Computed values

r2SCAN+rVV10 gives C20H12FeN8Pt (P-1) an incompressibility K of 18.2 GPa. r2SCAN predicts that AuCu3La4 (Pmm2) has an incompressibility K of 53.6 GPa. r2SCAN+rVV10 gives Sr5As2OSe (Cmc21) an incompressibility K of 38.7 GPa. r2SCAN predicts that In6Ge2IrO8 (Fm-3m) has an incompressibility K of 123 GPa. r2SCAN predicts that NbTiCu6Se8 (P-42m) has an incompressibility K of 33.4 GPa. r2SCAN predicts that CaMgTi2O6 (C2/c) has an incompressibility K of 67.1 GPa. r2SCAN gives AgMg3Sc2 (Pmm2) an incompressibility K of 52.5 GPa. r2SCAN predicts that In2NbTi3 (P-3m1) has an incompressibility K of 119 GPa. r2SCAN+rVV10 predicts that Zn2SnSe4 (I-42m) has an incompressibility K of 40.2 GPa.